Calculated properties

tetragonal SrNiSn2Ge (I4mm, no. 107) | r2SCAN | cell volume per atom: 22.6 Å³ per atom
monoclinic ScTa3N6 (C2, no. 5) | r2SCAN | cell volume per atom: 12.5 Å³ per atom
rhombohedral Rb3La3HfTe8 (R-3m, no. 166) | r2SCAN+rVV10 | cell volume per atom: 41.4 Å³ per atom
monoclinic GaBr (C2/m, no. 12) | HSE06+D3(BJ) | cell volume per atom: 30.9 Å³ per atom